Compound  Space group  Case  Theory  Remark  Result
BiMgBa2Sb  Cmc2_1, #36  point defect C(Bi), under the most favorable growth conditions for the defect  r2SCAN+rVV10 with HSE06 band edges  -  energy of formation for net charge +1 with the electron chemical potential at the VBM 2.86 eV; energy of formation for net charge 0 with the electron chemical potential at the VBM 2.83 eV; energy of formation for net charge -1 with the electron chemical potential at the VBM 3.47 eV
Cu2HgGeSeS3  Cm  F on S's site, site 4b at 0.35 0.28 0.22, in the growth that favours it most  r2SCAN with HSE06 band edges  -  energy of formation for net charge +1 with the electron chemical potential at the VBM 0.43 eV; energy of formation for net charge 0 with the electron chemical potential at the VBM 1.37 eV; energy of formation for net charge -1 with the electron chemical potential at the VBM 2.55 eV
AgAcCaTe3  P2_1/m, #11  point defect Ac(Ca), under the most favorable growth conditions for the defect  r2SCAN+rVV10 with HSE06 band edges  -  energy of formation for net charge +1 with the electron chemical potential at the VBM -0.45 eV; energy of formation for net charge 0 with the electron chemical potential at the VBM 1.00 eV
CdCsAsSe3  P2_1/c, #14  point defect Li(Cd), under the most favorable growth conditions for the defect  r2SCAN+rVV10 with HSE06 band edges  further charges may be stable  energy of formation for net charge 0 with the electron chemical potential at the VBM 0.70 eV; energy of formation for net charge -1 with the electron chemical potential at the VBM 1.28 eV
InCdPS  R3m, #160  point defect Li(Cd), under the most favorable growth conditions for the defect  r2SCAN+rVV10 with HSE06 band edges  further charges may be stable  energy of formation for net charge 0 with the electron chemical potential at the VBM 1.25 eV; energy of formation for net charge -1 with the electron chemical potential at the VBM 1.52 eV
GaScCu2O4  P-3m1, #164  point defect Co(Sc), under the most favorable growth conditions for the defect  r2SCAN with HSE06 band edges  -  energy of formation for net charge 0 with the electron chemical potential at the VBM -0.02 eV; energy of formation for net charge -1 with the electron chemical potential at the VBM 1.63 eV
Sr2Ca(BO3)2  R-3m  O vacancy, in the growth that favours it most  r2SCAN with HSE06 band edges  further charges may be stable; The perfect crystal gains by a distortion that a defect or a carrier set off in another calculation, so it is probably unstable at 0 K, and these numbers are for the undistorted form  energy of formation for net charge +2 with the electron chemical potential at the VBM -4.06 eV; energy of formation for net charge +1 with the electron chemical potential at the VBM -1.39 eV; energy of formation for net charge 0 with the electron chemical potential at the VBM 1.65 eV
HfS3  P2_1/m, #11  point defect V(Hf), under the most favorable growth conditions for the defect  r2SCAN+rVV10 with HSE06 band edges  -  energy of formation for net charge -1 with the electron chemical potential at the VBM 3.89 eV; energy of formation for net charge -2 with the electron chemical potential at the VBM 5.22 eV; energy of formation for net charge -3 with the electron chemical potential at the VBM 7.36 eV
Bi7Ba10Sb3O30  P-1, #2  point defect H(i), under the most favorable growth conditions for the defect  r2SCAN with HSE06 band edges  further charges may be stable  energy of formation for net charge -1 with the electron chemical potential at the VBM 2.29 eV
ordered ZnTe0.2Se0.8  I-4m2, #119  point defect V(Se), 4f (0, 0.5, 0.65), growth limit minimizing the defect's ΔHf  r2SCAN with HSE06 band edges  further charges may be stable  energy of formation for net charge +2 with the electron chemical potential at the VBM 0.01 eV; energy of formation for net charge 0 with the electron chemical potential at the VBM 2.12 eV
NbCu3Se2S2  Cmm2, #35  point defect F(Se), under the most favorable growth conditions for the defect  r2SCAN with HSE06 band edges  -  energy of formation for net charge +1 with the electron chemical potential at the VBM 0.76 eV; energy of formation for net charge 0 with the electron chemical potential at the VBM 2.27 eV; energy of formation for net charge -1 with the electron chemical potential at the VBM 4.53 eV
Cu2BeSiSe4  I-42m  P on Si's site, in the growth that favours it most  r2SCAN with HSE06 band edges  -  energy of formation for net charge +1 with the electron chemical potential at the VBM 1.48 eV; energy of formation for net charge 0 with the electron chemical potential at the VBM 2.10 eV; energy of formation for net charge -1 with the electron chemical potential at the VBM 3.07 eV
3C-SiC  F-43m, #216  point defect P(Si), under the most favorable growth conditions for the defect  r2SCAN with HSE06 band edges  further charges may be stable  energy of formation for net charge +1 with the electron chemical potential at the VBM -1.44 eV; energy of formation for net charge 0 with the electron chemical potential at the VBM 0.75 eV
TaI2Cl2  Immm, #71  point defect S(Cl), in equilibrium with the host's decomposition products  r2SCAN+rVV10 with HSE06 band edges  -  energy of formation for net charge +1 with the electron chemical potential at the VBM 1.11 eV; energy of formation for net charge 0 with the electron chemical potential at the VBM 1.64 eV; energy of formation for net charge -1 with the electron chemical potential at the VBM 2.80 eV
4M-YSeF  -  point defect Eu(Y), crystallographic site 2e at (0.54, 0.25, 0.37), synthesis conditions most favoring the defect  r2SCAN with HSE06 band edges  -  energy of formation for net charge +1 with the electron chemical potential at the VBM 0.82 eV; energy of formation for net charge 0 with the electron chemical potential at the VBM 0.55 eV; energy of formation for net charge -1 with the electron chemical potential at the VBM 1.86 eV
Nb2Li8O9  P-1, #2  point defect Co(Li), Wyckoff position 2i (0.29, 0.63, 0.05), at the chemical potential limit that most favours the defect  r2SCAN with HSE06 band edges  further charges may be stable  energy of formation for net charge +4 with the electron chemical potential at the VBM -6.42 eV; energy of formation for net charge +3 with the electron chemical potential at the VBM -5.94 eV; energy of formation for net charge +2 with the electron chemical potential at the VBM -4.69 eV; energy of formation for net charge +1 with the electron chemical potential at the VBM -2.23 eV; energy of formation for net charge 0 with the electron chemical potential at the VBM 1.32 eV